Computed values

rhombohedral Tl2RaS2 (R-3m)
functional: r²SCAN+rVV10
splitting of the top two valence bands: 1.13 eV